DFT results

At the DFT (r2SCAN) level, Li6PS5I (Cc) shows a dimensionless Fröhlich coupling strength for electrons of 1.68, an electron polaron stabilization energy of 69 meV, an electron-polaron mass m_pol of 0.59 m_e, a dimensionless Fröhlich hole–phonon coupling constant of 3.54, a stabilisation energy of the hole polaron of 150 meV and a polaron effective mass mp* (holes) of 5.1 m_e.

According to r²SCAN+rVV10 and r²SCAN, MgC2S2O6F6 (R-3) has a dimensionless Fröhlich coupling strength for electrons of 2.52, an electron polaron stabilization energy of 189 meV, an electron-polaron mass m_pol of 1.8 m_e, a dimensionless Fröhlich hole–phonon coupling constant of 10.2 and an average LO phonon energy of 72 meV.